DFT results

Task: estimate the r²SCAN+U result for ZnInVF6 (C2).
Answer: B/G 3.24, longitudinal wave velocity 3.70 km/s, shear-wave speed c$_{s}$ 1.73 km/s, Debye-averaged speed of sound 1.95 km/s, Debye temperature 229 K and κ$_{L}$,min 0.62 W/(m K)

Q: What does r²SCAN+rVV10 give for Mg1 Sn1 Te2 (R-3m, rhombohedral)?
A: The B/G is 1.84, the longitudinal wave velocity is 3.85 km/s, the shear-wave speed c$_{s}$ is 2.16 km/s, the Debye-averaged speed of sound is 2.41 km/s, the Debye temperature is 233 K and the κ$_{L}$,min is 0.48 W/(m K).

Task: estimate the r²SCAN result for As3 La1 Ni4 (P4/mmm, tetragonal) (remark: metallic, and in good metals electrons carry most of the heat).
Answer: B/G 3.36, longitudinal wave velocity 4.23 km/s, shear-wave speed c$_{s}$ 1.95 km/s, Debye-averaged speed of sound 2.20 km/s, Debye temperature 260 K and κ$_{L}$,min 0.71 W/(m K)

Q: What does r²SCAN give for Y4Ga3Sn (Pmm2) (remark: metallic, and in good metals electrons carry most of the heat)?
A: The B/G is 1.48, the longitudinal wave velocity is 4.89 km/s, the shear-wave speed c$_{s}$ is 2.91 km/s, the Debye-averaged speed of sound is 3.23 km/s, the Debye temperature is 329 K and the κ$_{L}$,min is 0.70 W/(m K).

Q: What does r²SCAN give for Pd1 Zn4 Zr1 (P6/mmm, hexagonal) (remark: metallic, and in good metals electrons carry most of the heat)?
A: The B/G is 2.25, the longitudinal wave velocity is 4.92 km/s, the shear-wave speed c$_{s}$ is 2.60 km/s, the Debye-averaged speed of sound is 2.91 km/s, the Debye temperature is 348 K and the κ$_{L}$,min is 0.91 W/(m K).

Task: estimate the r²SCAN+U result for perovskite europium manganite.
Answer: B/G 2.25, longitudinal wave velocity 6.15 km/s, shear-wave speed c$_{s}$ 3.25 km/s, Debye-averaged speed of sound 3.63 km/s, Debye temperature 480 K and κ$_{L}$,min 1.4 W/(m K)

Q: What does r²SCAN give for Hg3 Ho1 (P6$_{3}$/mmc, hexagonal) (remark: metallic, and in good metals electrons carry most of the heat)?
A: The B/G is 3.87, the longitudinal wave velocity is 2.64 km/s, the shear-wave speed c$_{s}$ is 1.16 km/s, the Debye-averaged speed of sound is 1.31 km/s, the Debye temperature is 137 K and the κ$_{L}$,min is 0.34 W/(m K).

Task: estimate the r²SCAN result for Ba6Ti5OS15 (C2221).
Answer: B/G 1.90, longitudinal wave velocity 4.62 km/s, shear-wave speed c$_{s}$ 2.57 km/s, Debye-averaged speed of sound 2.86 km/s, Debye temperature 297 K and κ$_{L}$,min 0.66 W/(m K)

Task: estimate the r²SCAN result for Ag1 Pt2 S4 (P2/m, monoclinic).
Answer: B/G 2.84, longitudinal wave velocity 4.20 km/s, shear-wave speed c$_{s}$ 2.05 km/s, Debye-averaged speed of sound 2.31 km/s, Debye temperature 255 K and κ$_{L}$,min 0.64 W/(m K)

Task: estimate the r²SCAN result for La2 O5 Se2 Zr2 (I4/mmm, tetragonal).
Answer: B/G 2.21, longitudinal wave velocity 5.65 km/s, shear-wave speed c$_{s}$ 3.00 km/s, Debye-averaged speed of sound 3.36 km/s, Debye temperature 376 K and κ$_{L}$,min 0.92 W/(m K)

Task: estimate the r²SCAN+U result for Mo1 O4 Ta1 (Cmmm, orthorhombic).
Answer: B/G 2.62, longitudinal wave velocity 6.61 km/s, shear-wave speed c$_{s}$ 3.32 km/s, Debye-averaged speed of sound 3.73 km/s, Debye temperature 485 K and κ$_{L}$,min 1.4 W/(m K)

Q: What does r²SCAN give for AlF3 (P4/nmm)?
A: The B/G is 1.51, the longitudinal wave velocity is 8.61 km/s, the shear-wave speed c$_{s}$ is 5.10 km/s, the Debye-averaged speed of sound is 5.65 km/s, the Debye temperature is 742 K and the κ$_{L}$,min is 2.0 W/(m K).

Task: estimate the r²SCAN+rVV10 result for C$_{12}$H$_{10}$Br$_{4}$Hg$_{2}$N$_{4}$ (P-1, triclinic).
Answer: B/G 2.39, longitudinal wave velocity 2.36 km/s, shear-wave speed c$_{s}$ 1.22 km/s, Debye-averaged speed of sound 1.37 km/s, Debye temperature 171 K and κ$_{L}$,min 0.47 W/(m K)

Q: What does r²SCAN give for Ga1 Ni1 Pt1 (C2/m, monoclinic) (remark: metallic, and in good metals electrons carry most of the heat)?
A: The B/G is 3.06, the longitudinal wave velocity is 4.65 km/s, the shear-wave speed c$_{s}$ is 2.22 km/s, the Debye-averaged speed of sound is 2.50 km/s, the Debye temperature is 314 K and the κ$_{L}$,min is 0.90 W/(m K).

Q: What does r²SCAN give for Mo3Ir5 (Amm2) (remark: metallic, and in good metals electrons carry most of the heat)?
A: The B/G is 1.72, the longitudinal wave velocity is 5.89 km/s, the shear-wave speed c$_{s}$ is 3.37 km/s, the Debye-averaged speed of sound is 3.74 km/s, the Debye temperature is 456 K and the κ$_{L}$,min is 1.2 W/(m K).

Q: What does r²SCAN+rVV10 give for Cl4 Li1 Tl1 (C2/m, monoclinic)?
A: The B/G is 1.89, the longitudinal wave velocity is 2.80 km/s, the shear-wave speed c$_{s}$ is 1.56 km/s, the Debye-averaged speed of sound is 1.73 km/s, the Debye temperature is 180 K and the κ$_{L}$,min is 0.40 W/(m K).